Computed values

crystal; symmetry; functional; result
YSc4As5; Immm; DFT-r2SCAN; "second-order elastic constant C11 165 GPa; second-order elastic constant C12 33.5 GPa; second-order elastic constant C13 68.8 GPa; second-order elastic constant C22 197 GPa; second-order elastic constant C23 33.9 GPa; second-order elastic constant C33 164 GPa"
α-Li3BO3; -; DFT-r2SCAN; "second-order elastic constant C11 105 GPa; second-order elastic constant C12 53.1 GPa; second-order elastic constant C13 41.8 GPa; second-order elastic constant C22 160 GPa; second-order elastic constant C23 51.7 GPa; second-order elastic constant C33 194 GPa"
Ag2NiPdO4; P2/m; r²SCAN+U; "second-order elastic constant C11 198 GPa; second-order elastic constant C12 82.2 GPa; second-order elastic constant C13 107 GPa; second-order elastic constant C22 218 GPa; second-order elastic constant C23 109 GPa; second-order elastic constant C33 380 GPa"
Zr3O; P6322; DFT-r2SCAN; "second-order elastic constant C11 207 GPa; second-order elastic constant C12 122 GPa; second-order elastic constant C13 91.6 GPa; second-order elastic constant C33 245 GPa; second-order elastic constant C44 79.1 GPa"
Bi4MnFe3O12; P1; r²SCAN+U; "second-order elastic constant C44 36.7 GPa; second-order elastic constant C55 46.1 GPa; second-order elastic constant C66 61.1 GPa; second-order elastic constant C14 12.9 GPa; second-order elastic constant C15 17.3 GPa; second-order elastic constant C16 14.6 GPa"
Ni3O2(BO3); P2/m; r²SCAN+U; "second-order elastic constant C11 370 GPa; second-order elastic constant C12 135 GPa; second-order elastic constant C13 131 GPa; second-order elastic constant C22 275 GPa; second-order elastic constant C23 106 GPa; second-order elastic constant C33 365 GPa"
Sr2Au2Al; C2/m; DFT-r2SCAN; "second-order elastic constant C44 12.8 GPa; second-order elastic constant C55 16.1 GPa; second-order elastic constant C66 21.5 GPa; second-order elastic constant C15 -5.4 GPa; second-order elastic constant C25 0.2 GPa; second-order elastic constant C35 -4.1 GPa"
Y4GaAsS2; P2/m; DFT-r2SCAN; "second-order elastic constant C11 132 GPa; second-order elastic constant C12 43.1 GPa; second-order elastic constant C13 50.2 GPa; second-order elastic constant C22 140 GPa; second-order elastic constant C23 55.4 GPa; second-order elastic constant C33 130 GPa"
Fe4O5F3; P1; r²SCAN+U; "second-order elastic constant C11 173 GPa; second-order elastic constant C12 113 GPa; second-order elastic constant C13 127 GPa; second-order elastic constant C22 325 GPa; second-order elastic constant C23 116 GPa; second-order elastic constant C33 197 GPa"
CuPd2Se4; Fd-3m; DFT-r2SCAN; "second-order elastic constant C11 110 GPa; second-order elastic constant C12 74.3 GPa; second-order elastic constant C44 30.1 GPa"
Pd5Bi2; C2/m; DFT-r2SCAN; "second-order elastic constant C11 165 GPa; second-order elastic constant C12 97.5 GPa; second-order elastic constant C13 105 GPa; second-order elastic constant C22 159 GPa; second-order elastic constant C23 109 GPa; second-order elastic constant C33 183 GPa"
LaRhGe; P21/c; DFT-r2SCAN; "second-order elastic constant C11 114 GPa; second-order elastic constant C12 52.6 GPa; second-order elastic constant C13 64.7 GPa; second-order elastic constant C22 109 GPa; second-order elastic constant C23 75.6 GPa; second-order elastic constant C33 114 GPa"